| Crystal | Space group | Theory | Result |
|---|---|---|---|
| Sr2HfZrO6 | C2/m | MACE-MPA-0 (machine-learned potential) | cell volume 283.6 Å³; number of atoms in the cell 20 |
| AlCuLa | Imm2, orthorhombic | DFT-PBEsol | unit cell volume 250.1 Å³; number of atoms in the cell 12 |
| Be2Nb3B2 | Immm, orthorhombic | DFT-PBEsol | unit cell volume 156.1 Å³; number of atoms in the cell 14 |
| Ti4C3 | C2/m, monoclinic | DFT-r2SCAN | volume of the unit cell 161.4 Å³; number of formula units Z 2; volume per atom 11.53 Å³ |
| BiBa2Li2As | P-6m2, hexagonal | SCAN+rVV10 | volume of the conventional unit cell 178.7 Å³; number of atoms in the cell 6 |
| Cd2Be2SeTe3 | Amm2, orthorhombic | PET-OMat-S (machine-learned potential) | volume of the unit cell 438.9 Å³; number of formula units Z 2; volume per atom 27.43 Å³ |
| GaB2P3 | P3m1, trigonal | DFT-r2SCAN | cell volume V (6 atoms) 86.05 Å³; volume per atom 14.34 Å³ |
| CrTiAs2 | P-3m1, trigonal | DFT-r2SCAN | unit cell volume (Z = 1) 68.40 Å³ |